First-principles data

When OsTiTe in F-43m is calculated with PET-OMAD-S (machine-learned potential), the cell volume V is 229.7 Å³, the number of atoms in the cell is 12 and the volume per atom is 19.15 Å³.
When TaGaCoS5 in Pnma is calculated with r2SCAN+rVV10, the unit cell volume is 658.2 Å³, the number of formula units Z is 4 and the volume per atom is 20.57 Å³.
We ran r2SCAN on Bi2InPt7P2 in I4/mmm and found that its unit cell volume is 459.8 Å³ and its number of atoms in the cell is 24.
We ran r2SCAN+U on MoNi2O6 in P1 and found that its unit-cell volume (Z = 2) is 201.8 Å³.
When Ga7NSb6 in I-4m2 is calculated with r2SCAN, the unit cell volume is 720.4 Å³ and the number of atoms in the cell is 28.
When AlWO4 in C2/m is calculated with MACE-MPA-0 (machine-learned potential) (remark: doubtful), the volume of the unit cell is 255.4 Å³ and the number of atoms in the cell is 24.
When RbLiNpCl6 in P-31c is calculated with r2SCAN+rVV10, the cell volume (Z = 2) is 556.0 Å³.
When PtPd3Ti2Zr2Si4 in Fmm2 is calculated with HSE06, the unit cell volume is 843.2 Å³, the number of formula units Z is 4 and the volume per atom is 17.57 Å³.
We ran r2SCAN on ZrAl2MgN4 in R-3m and found that its unit cell volume (hexagonal axes) is 269.0 Å³ and its number of atoms in the cell is 24.
We ran vdW-DF-cx on ZnTiLa2As2O2 in P-4m2 and found that its volume of the conventional unit cell is 151.0 Å³ and its number of atoms in the cell is 8.
We ran r2SCAN on Sn3YAs4 in P4/mmm and found that its conventional cell volume (8 atoms) is 194.1 Å³.
We ran r2SCAN on B2Al2N3As in Cmm2 and found that its unit cell volume is 165.2 Å³ and its number of atoms in the cell is 16.
We ran PBEsol on AlIn3N4 in R3m and found that its cell volume V (hexagonal axes) is 340.7 Å³, its number of atoms in the cell is 24 and its volume per atom is 14.20 Å³.
When Ga2La2O2Se3S in Pmc2_1 is calculated with r2SCAN, the conventional cell volume is 400.7 Å³, the number of formula units Z is 2 and the volume per atom is 20.03 Å³.
When In2CdSrCl6 in P4mm is calculated with r2SCAN+rVV10, the unit-cell volume (Z = 1) is 312.8 Å³ and the volume per atom is 31.28 Å³.
When CrPdLi4O6 in C2 is calculated with r2SCAN, the cell volume V (24 atoms) is 208.8 Å³.